{"formula": "Cu₅InF₈", "sg": "R3̄m", "xc": "DFT (PBEsol)", "volume of the unit cell (hexagonal axes) [Å³]": 544.0, "number of atoms in the cell": 42, "volume per atom [Å³]": 12.95}
{"formula": "In₄AlSb₅", "sg": "R3m", "xc": "DFT (PBEsol)", "volume of the unit cell (hexagonal axes, 30 atoms) [Å³]": 1006, "volume per atom [Å³]": 33.54}